- Si2S3Se (Cm), As substituting for S (site 2 of 3), 1 in 24: PBE0 computed largest gap near E_F 2.449 eV, computed energy separation between the highest filled and lowest empty states 2.449 eV, net μ_spin per cell 1 μB, largest atomic spin magnetic moment 0.374 μB
- Ga9TeSe5S3 (P3, no. 143), dopants on mutually distant sites: B1WC computed largest gap near E_F 1.683 eV, computed energy separation between the highest filled and lowest empty states 1.683 eV
- Chevrel-phase Mo3Te4: DFT-HSE06 computed largest gap near E_F 0.963 eV; vs lab value: band gap 0 eV (hR15, a metal, no gap)
- RaSrNiWO6 (F-43m, no. 216), N incorporated on the O sublattice, 1-in-24 replacement: DFT-r2SCAN (remark: not the ground state; doubtful: the moment doesn't fit the electron count, so bands are partly filled on this k-mesh) computed largest gap near E_F 0.787 eV, computed energy separation between the highest filled and lowest empty states 0.000 eV